NV⁻ in diamond at (+1, +1, +1)% strain by PBE (216 sites) → zero-field splitting parameter D 2158 MHz, dipolar coupling constant b for ¹³C on site C1 26.4 MHz